Calculated properties

r²SCAN gives ordered Hf0.5Ti0.5O2 (R3) a volume of the unit cell (hexagonal axes) of 640.4 Å³ and a number of atoms in the cell of 54. HSE gives InGa2PSb2 (Cm) a volume of the unit cell of 335.3 Å³, a number of atoms in the cell of 12 and a volume per atom of 27.94 Å³. GGA-PBEsol gives ordered Ge0.75Si0.25 (R3m) a volume of the unit cell (hexagonal axes) of 266.2 Å³ and a number of atoms in the cell of 12. LDA predicts that Hf2GeN4 (I-42d) has a volume of the unit cell of 343.9 Å³ and a number of formula units Z of 4. LDA predicts that alpha-Cr has a volume of the unit cell (2 atoms) of 21.73 Å³. SevenNet-0 (machine-learned potential) predicts that delafossite ScAgO2 (R-3m) has a volume of the unit cell (hexagonal axes, 12 atoms) of 170.8 Å³ and a volume per atom of 14.23 Å³. r2SCAN+rVV10 gives Li2BaAs (P4/nmm) a volume of the unit cell (8 atoms) of 215.6 Å³. r2SCAN+U predicts that NiCo2O2F4 (P42/mnm) has a volume of the unit cell (Z = 2) of 191.9 Å³. r2SCAN+U gives NaFeF3 (Pnma) a volume of the unit cell (20 atoms) of 242.4 Å³. HSE gives PtSe (R3m) a volume of the unit cell (hexagonal axes) of 341.1 Å³, a number of atoms in the cell of 18 and a volume per atom of 18.95 Å³. LDA predicts that TiMo (Pm-3m) has a volume of the unit cell (2 atoms) of 29.70 Å³. r2SCAN+rVV10 predicts that CsLaCdSe3 (Cmcm) has a volume of the unit cell of 801.4 Å³ and a number of atoms in the cell of 24. r²SCAN gives Nb4Ru (Fmmm) a volume of the unit cell of 342.1 Å³ and a number of atoms in the cell of 20. r²SCAN gives KBaVO4 (Pnma) a volume of the unit cell (28 atoms) of 475.4 Å³. r²SCAN predicts that NaPr2RuO6 (P21/c) has a volume of the unit cell of 261.2 Å³, a number of formula units Z of 2 and a volume per atom of 13.06 Å³. rVV10 gives Sc3BiSe4Cl4 (Cm) a volume of the unit cell of 641.4 Å³ and a number of formula units Z of 2. HSE predicts that Ta3O8 (Pmc21) has a volume of the unit cell of 590.0 Å³ and a number of formula units Z of 4. N12 predicts that Ni9AlSn2 (P4/mmm) has a volume of the unit cell (12 atoms) of 143.4 Å³. LDA gives ZnCd3S4 (Pm-3m) a volume of the unit cell of 145.8 Å³, a number of formula units Z of 1 and a volume per atom of 18.23 Å³. r²SCAN predicts that K2Pa(PO4)2 (P-3) has a volume of the unit cell (13 atoms) of 224.6 Å³. GGA-PBEsol predicts that TiMoN (C2) has a volume of the unit cell (24 atoms) of 283.1 Å³. r²SCAN predicts that Ca2ZrFeO6 (Fm-3m) has a volume of the unit cell (Z = 4) of 486.7 Å³. PET-MAD-S 1.6 (machine-learned potential) predicts that AuSbTe2 (Amm2) has a volume of the unit cell (8 atoms) of 217.0 Å³. r2SCAN+rVV10 gives Ga3AlSb4 (P-43m) a volume of the unit cell (8 atoms) of 229.1 Å³.